Simulation summary

Compound; Space group; Case; Theory; Lowest optical phonon at the zone centre (negative if imaginary) [cm⁻¹]
monoclinic InAlPAs; Cm; -; DFT-PBEsol; 50.31
CdZn3Se4; R3m; +2.4% biaxial strain in the (11-20) plane; PET-OMAD-S (machine-learned potential); 35.53